Calculated properties

PuF₃ (P6₃/mmc) was studied in r2SCAN (remark: has imaginary modes), where its most imaginary phonon frequency equals -80 cm-1 and its ω_max equals 478 cm-1.
Ba₄MnTaO₈ (Cmmm) was studied in r²SCAN+U (remark: has imaginary modes), where its most imaginary phonon frequency equals -73 cm-1 and its ω_max equals 765 cm-1.